First-principles data

## monoclinic AgVO3 (P2_1/m)
r2SCAN results
mean phonon frequency ⟨ω⟩ for Ag atoms: 87 cm⁻¹
mean phonon frequency ⟨ω⟩ for V atoms: 382 cm⁻¹
mean phonon frequency ⟨ω⟩ for O atoms: 416 cm⁻¹